{"compound": "Aurivillius-phase calcium bismuth tantalate", "space_group": "Cmc21", "method": "DFT-r2SCAN", "max. longitudinal piezo coefficient e [C/m²]": 4.86, "maximum longitudinal piezoelectric coefficient d33* [pC/N]": 25.6, "highest piezoelectric d constant for shear deformation [pC/N]": 48.0, "hydrostatic d coefficient magnitude [pC/N]": 30.3, "maximum g33 over all directions [mV m/N]": 40.7, "square of the maximum thickness-mode electromechanical coupling factor [%]": 19.4}